Calculated properties

LiCuS (lithium copper sulfide) [P4_2/mmc] | r2SCAN | conventional cell volume: 85.80 Å³ | number of formula units Z: 2 | volume per atom: 14.30 Å³
Al4InP4Sb [R3m] | GAM | volume of the unit cell (hexagonal axes): 701.7 Å³ | number of formula units Z: 3
Ba3ZnCdSb4 (barium zinc cadmium antimonide) [Cm] | r2SCAN | unit cell volume: 623.7 Å³ | number of formula units Z: 2 | volume per atom: 34.65 Å³
Na3La3SnGe2 (sodium lanthanum tin germanide) [P-62m] | r2SCAN | unit cell volume (Z = 1): 250.8 Å³
Pd8Si2Te [C2/m] | r2SCAN | unit-cell volume: 340.6 Å³ | number of atoms in the cell: 22 | volume per atom: 15.48 Å³
Li-Sc-Zn compound Li3ScZn4 [I-42d] | r2SCAN | volume of the conventional unit cell (Z = 4): 479.7 Å³
Cd2HgTe3 (cadmium mercury telluride) [Pm] | PET-OMAD-S (machine-learned potential) | volume of the conventional unit cell (Z = 2): 412.6 Å³ | volume per atom: 34.38 Å³
Sc2In2GaN5 [R3m] | PBEsol | unit cell volume (hexagonal axes, 30 atoms): 341.0 Å³ | volume per atom: 11.37 Å³
ilmenite TiFeO3 | PET-OMat-S (machine-learned potential) | conventional cell volume (hexagonal axes, Z = 6): 327.7 Å³ | volume per atom: 10.92 Å³
Au-Co-Ni-Sn compound AuCo2NiSn4 [P2/m] | PBE | unit cell volume (Z = 1): 152.6 Å³
Cr [Im-3m] | r2SCAN | unit cell volume: 22.43 Å³ | number of atoms in the cell: 2
Cu-Au-Sn compound Cu2Au3Sn [Cmmm] | LDA | cell volume V (Z = 2): 189.8 Å³
AlGa2NiRu2Ti3 [Amm2] | PET-OMat-S (machine-learned potential) | volume of the conventional unit cell: 266.8 Å³ | number of formula units Z: 2
Ba2MgMoO6 (barium magnesium molybdenum oxide) [Fm-3m] | PET-OMat-S (machine-learned potential) | unit cell volume: 548.5 Å³ | number of formula units Z: 4
rutile MgF2 [P4_2/mnm] | r2SCAN | unit-cell volume: 65.08 Å³ | number of formula units Z: 2
Cs3Au3As2 [R-3m] | PBE | volume of the unit cell (hexagonal axes): 851.8 Å³ | number of atoms in the cell: 24
VIn3Al8Sb12 (vanadium indium aluminum antimonide) [P1] | r2SCAN+rVV10 | cell volume (24 atoms): 731.8 Å³ | volume per atom: 30.49 Å³
V2SiMoC4 [P3m1] | mBEEF | conventional cell volume (Z = 1): 91.66 Å³
Ta3Re2C3 (tantalum rhenium carbide) [I4/mmm] | r2SCAN | unit-cell volume: 193.1 Å³ | number of atoms in the cell: 16
NpCeSe2S [Cmcm] | r2SCAN+rVV10 | unit cell volume: 536.6 Å³ | number of atoms in the cell: 20
Ti2Pd2GaSb (titanium palladium gallium antimonide) [Ama2] | HSE06 | unit cell volume (48 atoms): 880.9 Å³
Fe2PtAl3 [P4/mmm] | r2SCAN | cell volume V (6 atoms): 73.98 Å³
Mg16FeCo15Ge16 (magnesium iron cobalt germanide) [I-42m] | r2SCAN | unit cell volume: 1465 Å³ | number of atoms in the cell: 96
Y-Pt-Cu compound YPt2Cu [P4/mmm] | HSE06 | conventional cell volume: 66.83 Å³ | number of formula units Z: 1 | volume per atom: 16.71 Å³
KCuTe (potassium copper telluride) [P6_3/mmc] | r2SCAN+rVV10 | unit cell volume: 167.6 Å³ | number of formula units Z: 2 | volume per atom: 27.93 Å³
Ti-Pt-Al compound Ti2Pt9Al [P4/mmm] | r2SCAN | volume of the unit cell: 179.3 Å³ | number of formula units Z: 1
CuAu-ordered GaAlAs2 [P-4m2] | GFN1-xTB (tight binding) | unit cell volume: 91.21 Å³ | number of formula units Z: 1
Zn3Pb3S2Se4 [P4mm] | r2SCAN | cell volume V: 293.3 Å³ | number of atoms in the cell: 12
Ba2ZnBr2Cl4 [P21] | r2SCAN+rVV10 | unit cell volume (Z = 2): 511.6 Å³
In2GaAl2P5 [R3m] | PBEsol | cell volume (hexagonal axes): 668.3 Å³ | number of atoms in the cell: 30
Sn9TiZr6Ca16N32 [C2/m] | r2SCAN | unit cell volume (Z = 2): 1674 Å³
MnFe7N2 (manganese iron nitride) [I4/mmm] | PBEsol (remark: doubtful) | unit cell volume: 202.1 Å³ | number of formula units Z: 2